| compound | space group | functional | depth of the monolayer valence band maximum below the vacuum level [eV] | monolayer electron affinity [eV] | net moment μ_net of the free-standing layer [μB per formula unit] | monolayer thickness t (top to bottom atomic plane) [Å] | interlayer distance in the bulk crystal [Å] | nearest atom-pair distance across the interlayer gap [Å] |
|---|---|---|---|---|---|---|---|---|
| LiPaI4 | C2/m | r2SCAN+rVV10 | 4.29 | 3.73 | 2 | 3.87 | 7.11 | 4.10 |